| Compound | Space group | Functional | Result |
|---|---|---|---|
| CdHgBeTe3 | Imm2 | HSE06 | unit cell volume (12 atoms) 366.9 Å³ |
| Cu2K2Cl5 | Ima2 | r2SCAN+U+rVV10 | cell volume (36 atoms) 880.9 Å³; volume per atom 24.47 Å³ |